First-principles data

compound & symmetry & case & theory & result \\
\hline
γ-lithium thiophosphate & - & at 300 K & r²SCAN & phononic part of the thermal conductivity for heat flow along the crystallographic a axis 4.4 W/m-K; κ$_{ph}$ ∥ b 3.9 W/m-K; lattice part of the thermal conductivity along c 5.5 W/m-K \\
monoclinic CsTl$_2$LaSeS$_2$ & No. 11 & - & r2SCAN+rVV10 & theoretical band gap 1.84 eV \\
Ca6Tc2N6H & R-3 & - & r²SCAN & average volume of calcium atoms by Bader partitioning 12.7 Å^3; average volume of technetium atoms by Bader partitioning 14.9 Å^3; average volume of nitrogen atoms by Bader partitioning 16.8 Å^3; average volume of hydrogen atoms by Bader partitioning 14.6 Å^3 \\
Pt3Cd & Pm-3m & -0.8% biaxial strain in the (001) plane & r2SCAN+SOC & electronic DOS in a window of about ±0.2 eV centered on the Fermi energy 0.872 states/eV per atom; Fermi velocity averaged over the Fermi surface 3.940 10⁵ m/s; strain energy per atom 1.285 meV per atom; mean in-plane stress (negative in compression) -1.656 GPa \\
CuGa$_x$Rh$_{1-x}$O$_2$ (x = 0.733) & No. 166 & configurationally random alloy & r²SCAN & formation enthalpy -1.33 eV/atom \\
La2Pd15Au2 & R-3m & - & r²SCAN & small-sphere absorption in water over the 400–700 nm range 16 μm²/μm³; small-sphere absorption in water over the 700–1350 nm range 5.4 μm²/μm³ \\
cubic GaSn$_7$(111) surface & No. 215 & - & r²SCAN & γ$_{surf}$ 0.66 J m-2 \\
triclinic FeSn(BO$_3$)$_2$ & No. 2 & - & r2SCAN+U and HSE06 & high-frequency relative permittivity 3.37; ionic contribution to the dielectric constant 5.11; n 1.84; refractive index anisotropy (Δn) 0.113; normal-incidence reflectance below the band gap 0.087; electronic polarizability α$_e$ 10.4 Å³ per formula unit \\